## monoclinic niobium pentachloride (NbCl5) (space group P2_1/c)
r²SCAN+rVV10 results
effective mass of holes in a direction inclined at 5° to [10−1]: 3.9 m0
hole effective mass along [010]: 8.6 m0
effective mass of holes in a direction inclined at 21° to [101]: 12 m0

## triclinic Ba11Ta6S26 (space group P1)
r²SCAN+rVV10 results
m_h at 26° to [100]: 0.76 m0
effective mass of holes in a direction inclined at 3° to [110]: 1.1 m0

## orthorhombic Tl2Cu2TiTe4 (space group C222)
r²SCAN+rVV10 results
hole effective mass along [010]: 0.53 m0
hole effective mass along c: 1.2 m0
hole eff. mass (a direction): 1.3 m0

## orthorhombic Cu4O(AsO4)2
r²SCAN results
hole eff. mass (a direction): 10 m0
hole effective mass along c: 22 m0
hole effective mass along [010]: 36 m0

## monoclinic LiYI4 (space group P2/m)
r²SCAN+rVV10 results
effective mass of holes in a direction inclined at 16° to [101]: 0.62 m0
effective mass of holes in a direction inclined at 15° to [10−1]: 2.0 m0
hole effective mass along [010]: 7.6 m0

## monoclinic Li5Hf2F13 (space group C2/m)
r²SCAN results
hole effective mass along [010]: 1.5 m0
effective mass of holes in a direction inclined at 6° to [101]: 28 m0
effective mass of holes in a direction inclined at 14° to [10−1]: 44 m0

## orthorhombic (H3O)BePO4 (space group Pna2_1)
r²SCAN results
hole eff. mass (a direction): 2.1 m0
hole effective mass along [010]: 6.6 m0
hole effective mass along c: 10 m0

## Rb5AtCl4 (space group C2/m)
r²SCAN+rVV10 results
hole effective mass along [010]: 0.59 m0

## trigonal CsCuIF (space group P3m1)
r²SCAN+rVV10 results
effective hole mass parallel to the ab plane: 0.82 m0

## Cs2WO4 (space group Pnma)
r²SCAN results
hole eff. mass (a direction): 7.0 m0
hole effective mass along [010]: 22 m0

## monoclinic Na2Au2P2S6 (space group C2)
r²SCAN results
hole effective mass along [010]: 0.42 m0
m_h at 2° to [100]: 3.9 m0
valence-band hole effective mass at an angle of 2° to the reciprocal axis c*: 9.5 m0

## MnGa2O4 (space group I-4)
r²SCAN+U results
effective hole mass parallel to the ab plane: 17 m0
hole effective mass along c: 14 m0